Simulation summary

Task: estimate the r2SCAN result for YbCo$_6$Ge$_6$ (space group P6/mmm).
Answer: resistivity times mean free path along worst axis 24.1 ×10⁻¹⁶ Ω m²

Q: What does r2SCAN-L give for a neutral phosphorus-on-antimony antisite (P$_{Sb}$) in SbP (space group P$\bar{1}$) (supercell size: 36 atoms) (remark: doubtful: the cells may differ in a second way, such as a distortion that only some of them made, so their differences needn't come from the stated change)?
A: The density of states within about 0.4 eV of the Fermi level is 0.144 states/eV per atom.